First-principles data

We ran HSE12s on tetragonal Zr₄V₄Sn₃Ge (space group No. 107) and found that its unit cell volume is 448.6 Å³ and its number of formula units Z is 2.

When WMoO6 (space group Pm) is calculated with rev-vdW-DF2, the unit-cell volume is 101.8 Å³, the number of atoms in the cell is 8 and the volume per atom is 12.73 Å³.

When hexagonal VSiC₂ (space group No. 186) is calculated with r2SCAN, the conventional cell volume (8 atoms) is 87.69 Å³.

When rhombohedral Na₃TaTe₄ (space group No. 160) is calculated with PET-MAD-S 1.6 (machine-learned potential), the unit cell volume (hexagonal axes) is 761.7 Å³ and the number of atoms in the cell is 24.

When orthorhombic Ag₃PS₄ (space group No. 31) is calculated with PBEsol, the unit cell volume (16 atoms) is 329.6 Å³ and the volume per atom is 20.60 Å³.

We ran r2SCAN on orthorhombic Ti₂Ga (space group No. 63) and found that its unit cell volume is 193.4 Å³, its number of atoms in the cell is 12 and its volume per atom is 16.11 Å³.

We ran PBEsol on rhombohedral SrTiSb₂ (space group No. 166) and found that its unit-cell volume (hexagonal axes, 12 atoms) is 325.6 Å³ and its volume per atom is 27.13 Å³.

We ran PBEsol on monoclinic La₂Mn₂CGa₂ (space group No. 12) and found that its unit cell volume is 257.4 Å³, its number of atoms in the cell is 14 and its volume per atom is 18.39 Å³.

When γ-TiCu (space group No. 129) is calculated with r2SCAN, the unit-cell volume is 56.40 Å³ and the number of formula units Z is 2.

When Tl-2212 (Tl₂Ba₂CaCu₂O₈) is calculated with PBEsol, the unit cell volume (Z = 2) is 433.5 Å³ and the volume per atom is 14.45 Å³.

We ran r2SCAN on MnFe2Au (space group P4/nmm) and found that its cell volume is 113.6 Å³ and its number of atoms in the cell is 8.

When cubic SnF₂ (space group No. 225) is calculated with LDA, the volume of the conventional unit cell (Z = 4) is 185.4 Å³.

We ran PBEsol on tetragonal Mg₄ZnGa (space group No. 97) and found that its unit cell volume (12 atoms) is 237.4 Å³.

We ran r²SCAN+rVV10 on orthorhombic ZrIrAs (space group No. 62) and found that its unit cell volume is 197.9 Å³ and its number of formula units Z is 4.

When GdPuCl6 (space group C2) is calculated with r²SCAN+rVV10, the unit cell volume (Z = 2) is 499.8 Å³.

When rhombohedral Pd₃In (space group No. 166) is calculated with HSE12, the unit-cell volume (hexagonal axes, 12 atoms) is 192.2 Å³.

When LuCoSi2 (space group Cmcm) is calculated with r2SCAN, the unit cell volume is 246.4 Å³ and the number of formula units Z is 4.

We ran PET-OMAD-S+D3(BJ) (machine-learned potential) on trigonal CdHgZn₂Te₄ (space group No. 156) and found that its conventional cell volume (8 atoms) is 239.9 Å³.

When rhombohedral RbK₄AgSb₂ (space group No. 166) is calculated with PBEsol+D4+SOC, the unit-cell volume (hexagonal axes, Z = 3) is 863.0 Å³ and the volume per atom is 35.96 Å³.

We ran Tersoff (force field) on SiGe (space group P-6m2) and found that its unit cell volume is 170.2 Å³ and its number of atoms in the cell is 8.

We ran r²SCAN+rVV10 on Ni2Te4Br (space group Cmcm) and found that its conventional cell volume is 707.0 Å³, its number of formula units Z is 4 and its volume per atom is 25.25 Å³.

When rhombohedral ZrNbC₂ (space group No. 166) is calculated with PET-OMAD-S (machine-learned potential), the unit cell volume (hexagonal axes) is 141.3 Å³ and the number of atoms in the cell is 12.

We ran r2SCAN on cubic Ga₄As₃N (space group No. 215) and found that its unit-cell volume (8 atoms) is 155.2 Å³.

We ran r2SCAN on Hg3(BO3)2 (space group R-3c) and found that its conventional cell volume (hexagonal axes, Z = 6) is 922.0 Å³.

We ran r2SCAN on Y3TaO7 (space group C2221) and found that its unit-cell volume (Z = 4) is 585.2 Å³ and its volume per atom is 13.30 Å³.

When monoclinic RbHoSnTe₃ (space group No. 11) is calculated with r²SCAN+rVV10, the unit-cell volume is 453.1 Å³ and the number of atoms in the cell is 12.

When tetragonal SrPd₂As₂ (space group No. 139) is calculated with PBEsol, the cell volume V is 193.8 Å³ and the number of formula units Z is 2.

When alpha-Sn (space group Fd-3m) is calculated with GFN1-xTB (tight binding), the volume of the unit cell (8 atoms) is 275.4 Å³.

We ran MACE-MPA-0 (machine-learned potential) on Sc3LaAl8 (space group P3m1) and found that its unit cell volume is 233.0 Å³ and its number of atoms in the cell is 12.

When tetragonal SrRh₄P₃ (space group No. 123) is calculated with r2SCAN, the conventional cell volume (Z = 1) is 133.1 Å³.

When CoIr3 (space group I4/mmm) is calculated with r2SCAN, the unit cell volume (8 atoms) is 108.5 Å³.

We ran optB86b-vdW on V (space group Pm-3n) and found that its unit cell volume (8 atoms) is 107.1 Å³.